hybrid DFT (HSE06) gives ZnCr2O4 [Fd-3m] (remark: in its own antiferromagnetic order) a net moment of 0.00 μB/formula unit.
DFT (r2SCAN) gives Ag4FeIr3(SO4)8 [C2/m] (remark: the magnetic order is undecided) a net moment of 5.00 μB/formula unit.
r2SCAN+rVV10 gives Cu5GaO3S [Pca21, #29] a net moment of 0.00 μB/formula unit.
DFT (r2SCAN) predicts that RbBrO3 [R3m, #160] has a net moment of 0.00 μB/formula unit.
DFT (PBE) gives LiB6 [F-43m, #216] a net moment of 0.00 μB/formula unit.
r2SCAN+rVV10 gives NbSe2I2 [P-1, #2] a net moment of 0.00 μB/formula unit.
DFT (r2SCAN) gives Nb4Mn3Fe [Pmmm, #47] (remark: other calculations of this phase find no net moment) a net moment of 1.19 μB/formula unit.
r2SCAN+U gives La2Gd2Cu2ZrTiO12 [P21, #4] a net moment of 0.00 μB/formula unit.
DFT (r2SCAN) gives Ca5Ge3 [I4/mcm, #140] a net moment of 0.00 μB/formula unit.
PBE+U predicts that EuRhAl4 [Pmma, #51] has a net moment of 0.00 μB/formula unit.
DFT (r2SCAN) gives Ba4Fe2Po2O11 [Cm] a net moment of 0.00 μB/formula unit.
rMGGAC predicts that CoNiCu [P4/nmm] (remark: doubtful: the run may have ended in a false, metastable or unconverged electronic or spin state) has a net moment of 2.49 μB/formula unit.
optPBE-vdW predicts that ScMnNiRh [Pmmm] (remark: another spin order may be lower) has a net moment of 4.43 μB/formula unit.
DFT (r2SCAN) predicts that CaSn2P2 [R-3m] has a net moment of 0.00 μB/formula unit.
DFT (r2SCAN) predicts that Ta2W3Sn2 [I4/mmm, #139] has a net moment of 0.00 μB/formula unit.
DFT (r2SCAN) gives CaYNiGa2Si [I-4m2, #119] a net moment of 0.00 μB/formula unit.
r2SCAN+rVV10 gives Zr3VS2Se6 [P3m1, #156] (remark: another spin order may be lower) a net moment of 1.07 μB/formula unit.
B3LYP predicts that Ca7Zn24PtO32 [P1] has a net moment of 2.00 μB/formula unit.
DFT (r2SCAN) predicts that Mn2CoAuSb2 [P-4m2, #115] (remark: another spin order may be lower) has a net moment of 8.28 μB/formula unit.
r2SCAN+rVV10 predicts that Ca3Cu2Zn2P4 [P-3m1, #164] has a net moment of 0.00 μB/formula unit.
r2SCAN+rVV10 gives Ag3Cd2In3Se8 [P-4, #81] a net moment of 0.00 μB/formula unit.
DFT (PBEsol) predicts that MnNiGe4 [P4/mmm] has a net moment of 0.46 μB/formula unit.
r2SCAN+SOC predicts that PdNi2Al [P4/mmm, #123] (remark: another spin order may be lower) has a net moment of 0.82 μB/formula unit.
r2SCAN+rVV10 predicts that TlAlF4 [P4/mmm] has a net moment of 0.00 μB/formula unit.